| compound | symmetry | functional | remark | result |
|---|---|---|---|---|
| tetragonal Th5SrSb3 | No. 139 | r²SCAN+rVV10 | - | unit-cell volume (Z = 4) 1124 Å³ |
| MoSi2-type AlCr2 | - | TM | - | unit-cell volume (6 atoms) 73.23 Å³ |
| tetragonal InCuPt2 | No. 123 | DFT (r2SCAN) | - | unit-cell volume (4 atoms) 61.64 Å³ |
| monoclinic NbTaO2N2 | No. 12 | DFT (r2SCAN) | - | unit-cell volume (24 atoms) 324.2 Å³ |
| tetragonal Al3Ir2Ca | No. 123 | SevenNet-0 (machine-learned potential) | doubtful: it relaxed to a cell whose proportions differ from the given one's by over 8% | unit-cell volume 99.63 Å³; number of atoms in the cell 6 |
| rhombohedral Ni3Mn2As | No. 166 | DFT (r2SCAN) | - | unit-cell volume (hexagonal axes) 227.7 Å³; number of atoms in the cell 18; volume per atom 12.65 Å³ |
| rhombohedral ZnMg4Se5 | No. 160 | DFT (r2SCAN) | - | unit-cell volume (hexagonal axes) 764.4 Å³; number of atoms in the cell 30 |
| rhombohedral HgCdS2 | No. 166 | MACE-MPA-0 (machine-learned potential) | - | unit-cell volume (hexagonal axes) 257.5 Å³; number of formula units Z 3 |
| triclinic SnC2N2S2 | No. 2 | rVV10 | - | unit-cell volume (Z = 2) 274.8 Å³; volume per atom 19.63 Å³ |
| cubic Ga6MnLa2 | No. 225 | MACE-MPA-0 (machine-learned potential) | - | unit-cell volume 731.1 Å³; number of formula units Z 4 |
| hexagonal Li3HS | No. 194 | DFT-PBE | - | unit-cell volume 139.1 Å³; number of atoms in the cell 10 |
| monoclinic TaZr2Te6 | No. 12 | r²SCAN+D3(BJ) | - | unit-cell volume (Z = 2) 528.4 Å³; volume per atom 29.36 Å³ |
| Pt3ZnO4 | Pm-3n | DFT (r2SCAN) | - | unit-cell volume 189.1 Å³; number of formula units Z 2; volume per atom 11.82 Å³ |
| trigonal ZrBr | No. 164 | DFT-PBE | - | unit-cell volume (Z = 2) 111.1 Å³ |
| monoclinic ZrTiO4 | No. 4 | PET-MAD-S 1.6+D3(BJ) (machine-learned potential) | - | unit-cell volume 127.4 Å³; number of formula units Z 2 |
| monoclinic Hg2Cd2S3Se | No. 8 | Stillinger-Weber (force field) | - | unit-cell volume 411.2 Å³; number of formula units Z 2 |
| RbZn2NpCl8 | R-3 | r²SCAN+rVV10 | - | unit-cell volume (hexagonal axes, 36 atoms) 973.1 Å³ |
| orthorhombic SnZn2Cs4Si | No. 38 | PET-OMat-S (machine-learned potential) | - | unit-cell volume (16 atoms) 679.8 Å³ |
| rhombohedral Al2GaLuO6 | No. 146 | DFT-PBE | - | unit-cell volume (hexagonal axes) 309.0 Å³; number of formula units Z 3; volume per atom 10.30 Å³ |
| orthorhombic Ni3Sc | No. 59 | DFT (r2SCAN) | - | unit-cell volume 102.2 Å³; number of atoms in the cell 8 |
| orthorhombic CuCoTa2 | No. 38 | DFT-PBEsol | - | unit-cell volume 114.7 Å³; number of atoms in the cell 8; volume per atom 14.34 Å³ |
| anti-Ruddlesden-Popper Ca4Sb2O | - | DFT-PBEsol | - | unit-cell volume 348.8 Å³; number of atoms in the cell 14 |
| trigonal TaSr5Sb3O15 | No. 156 | DFT-PBEsol | - | unit-cell volume (24 atoms) 319.1 Å³; volume per atom 13.29 Å³ |
| Au2GeSe3 | Cm | DFT-PBEsol | - | unit-cell volume 576.4 Å³; number of atoms in the cell 24; volume per atom 24.02 Å³ |